K3Ni2PdF9 (space group P4/mmm) was studied in r2SCAN+U, where its cell volume equals 207.3 Å³ and its number of formula units Z equals 1. CuK3Te2 (space group R-3c) was studied in r2SCAN+rVV10, where its unit cell volume (hexagonal axes, 36 atoms) equals 1430 Å³.